First-principles data

Within r2SCAN, F1 Li1 N8 Si4 Sr4 (P4nc) is found to have a ρ of 4.18 g/cm^3, an energy above the lowest-energy combination of other phases of -24 meV/atom and an E_coh of 5.32 eV/atom.

sodium tetrachlorozincate (Na2ZnCl4) (Cmmm) was studied in r2SCAN, where its ρ equals 2.540 g/cm^3, its ⟨d_NN⟩ equals 2.560 Å, its lattice parameter a equals 8.059 Å, its lattice constant b equals 11.00 Å, its cell parameter along the c axis equals 3.734 Å and its mean distance between the zinc site and the 6 closest atoms equals 2.497 Å.

Within r2SCAN, iridium-titanium-zirconium glass (39 at.% Ir, 33 at.% Ti and 28 at.% Zr) (remark: a learned potential made the glass) is found to have a mass density of 10.9 g/cm^3.

K2Zn6O7 (P42/mnm) was studied in r2SCAN, where its ρ equals 4.98 g/cm^3, its energy above the lowest-energy combination of other phases equals 6 meV/atom and its E_coh equals 3.63 eV/atom.

Within r²SCAN+rVV10, Cu1 F1 P1 Sr1 (P4/nmm) is found to have a ρ of 4.95 g/cm^3, an energy above the lowest-energy combination of other phases of 35 meV/atom, an E_coh of 4.63 eV/atom and a Fermi-level density of states of 0.32 per eV per atom.

Within r²SCAN+rVV10, Ga1 Hg1 Sb1 Te1 (R3m) is found to have a ρ of 6.88 g/cm^3 and an E_coh of 2.45 eV/atom.

amorphous Ti24.9Al10.2O65 was studied in r²SCAN+rVV10 (remark: a learned potential made the glass), where its mass density equals 3.71 g/cm^3.

Within r²SCAN+U, the gold vanadium molybdenum oxide AuVMoO6 (P2_1/m) is found to have a ρ of 5.44 g/cm^3.

the zinc nickel iron oxide Zn3NiFe8O16 (C2) was studied in r²SCAN+U, where its ρ equals 5.27 g/cm^3 and its energy above the lowest-energy combination of other phases equals 30 meV/atom.

Within r2SCAN, the lanthanum copper antimonide LaCu2Sb2 (P4/nmm) is found to have a ρ of 7.71 g/cm^3, an energy above the lowest-energy combination of other phases of 91 meV/atom, an E_coh of 3.94 eV/atom and a Fermi-level density of states of 0.27 per eV per atom.

BaRu2O6 (P-31m) was studied in r2SCAN, where its ρ equals 5.38 g/cm^3, its energy above the lowest-energy combination of other phases equals -34 meV/atom and its E_coh equals 5.19 eV/atom.

rock-salt scandium(III) nitride (Fm-3m) was studied in r2SCAN, where its ρ equals 4.30 g/cm^3 and its E_coh equals 6.58 eV/atom. As measured, ScN (Fm-3m) has a density of 4.21 g/cm³ (cubic, theoretical (fully dense) density) and a cohesive energy of 6.7 eV per atom (rock-salt).

Within a learned potential, amorphous germanium-silicon-antimony-tellurium-selenium (36 at.% Ge, 7 at.% Si, 5 at.% Sb, 8.8 at.% Te and 43.2 at.% Se) is found to have a mass density of 4.580 g/cm^3, a total atomic number density of 34.664 atoms/nm³ and an average coordination number Z of 2.960.

Within r²SCAN+U, Ca2Fe3O8 (P-1) is found to have a ρ of 4.05 g/cm^3.

the titanium tungsten nitride TiWN2 (Pc) was studied in r2SCAN, where its ρ equals 11.03 g/cm^3 and its E_coh equals 6.75 eV/atom.

Within r2SCAN, the zinc gallium nitride ZnGaN2 (P-3m1) is found to have a ρ of 5.23 g/cm^3, an energy above the lowest-energy combination of other phases of 119 meV/atom, an E_coh of 3.69 eV/atom and a Fermi-level density of states of 0.15 per eV per atom.